First-principles data

| compound | symmetry | method | Se 4p orbital occupancy per atom | mean energy of the filled selenium 4p states measured from the Fermi level [eV] |
|---|---|---|---|---|
| NbSeTe | P3m1, No. 156 | r2SCAN+rVV10 | 4.3 | -3.60 |